Calculated properties

According to PBEsol+D3, Cd3 Se1 Te2 [I4̄m2] has a cell volume of 369.9 Å³ and a number of formula units Z of 2.
According to r2SCAN, Na2 O6 Te1 Ti1 [R3] has a cell volume V (hexagonal axes) of 370.8 Å³, a number of formula units Z of 3 and a volume per atom of 12.36 Å³.